Calculated properties

## melt-quenched amorphous Si-Zr-O-N (cation ratio Si:Zr = 75:25, N/(N+O) = 0.56)
r2SCAN+rVV10 results
remark: a learned potential made the glass
constant-volume specific heat (harmonic approximation, 500 K): 0.763 J/g·K
constant-volume specific heat (harmonic approximation, 600 K): 0.811 J/g·K

## Pd3PtGe2 in Ibam
DFT (r2SCAN) results
width of the hyperbolic region: 0.00 eV
mean imaginary part of the interband dielectric function from 800 to 2500 nm: 35

## triclinic CGa$_{3}$ in P-1
DFT (r2SCAN) results
calculated bandgap energy: 0.00 eV

## ordered Ba₀.₅Ca₀.₅Zr₄P₆O₂₄ in P1̄
DFT (r2SCAN) results
CBM effective mass: 16.00 m0

## Ag2GaBS4 in I-4
DFT (r2SCAN) results
remark: signs depend on the cell's orientation
r$_{41}$^el: -1.43 pm/V
r$_{63}$^el: -1.34 pm/V
r$_{51}$^el: 1.64 pm/V
r$_{13}$^el: 1.54 pm/V

## cubic AgInZr$_{6}$ in Pm-3
DFT (r2SCAN) results
absorption cross section per particle volume (C$_{abs}$/V) for a small sphere immersed in water, 400 to 700 nm: 17 μm²/μm³
absorption cross section per particle volume (C$_{abs}$/V) for a small sphere immersed in water, 700 to 1350 nm: 3.2 μm²/μm³

## orthorhombic AuSb$_{2}$Zr in Amm2
DFT (r2SCAN) results
reflectivity at 450 nm: 49 %
reflectivity at 550 nm: 54 %
reflectivity at 633 nm: 55 %
reflectivity at 650 nm: 56 %

## RhPd2Pt5 in Fmmm
r2SCAN + spin-orbit coupling results
dimensionless magnetic hardness (κ): 5.82
upper limit of the energy product: 31 kJ/m³
spin contribution to the magnetization: 0.40 T